[r2SCAN+rVV10] Co₃In₃P₄ (Pmn2₁): ρ_calc = 6.59 g cm⁻³, energy above the convex hull of competing phases = 53 meV per atom, atomisation energy per atom = 4.04 eV per atom, density of states at the Fermi level = 0.34 per eV per atom
[r2SCAN+rVV10] Ba4SnSiS8 (Pmc21): ρ_calc = 4.11 g cm⁻³, energy above the convex hull of competing phases = 27 meV per atom, atomisation energy per atom = 4.77 eV per atom
[PBEsol] Fe5Be6Zn2 (R-3m): ρ_calc = 6.27 g cm⁻³, energy above the convex hull of competing phases = 88 meV per atom, density of states at the Fermi level = 0.54 per eV per atom
[r2SCAN] CN₂Zn (P4₁22): ρ_calc = 3.45 g cm⁻³, energy above the convex hull of competing phases = 43 meV per atom, atomisation energy per atom = 4.76 eV per atom
[rev-vdW-DF2] As₄SiTe₇ (P3̄m1): ρ_calc = 6.17 g cm⁻³
[r2SCAN+rVV10] MoNb₂Te₄ (I4/mmm): ρ_calc = 7.85 g cm⁻³, energy above the convex hull of competing phases = 288 meV per atom, atomisation energy per atom = 4.41 eV per atom, density of states at the Fermi level = 0.54 per eV per atom
[r2SCAN] C14 Co₂Mg (P6₃/mmc): ρ_calc = 5.97 g cm⁻³, energy above the convex hull of competing phases = 24 meV per atom, atomisation energy per atom = 3.70 eV per atom, density of states at the Fermi level = 0.78 per eV per atom
[r2SCAN] CoFe₃Ni₄ (I4/mmm): ρ_calc = 8.71 g cm⁻³, energy above the convex hull of competing phases = 40 meV per atom, atomisation energy per atom = 4.76 eV per atom, density of states at the Fermi level = 0.44 per eV per atom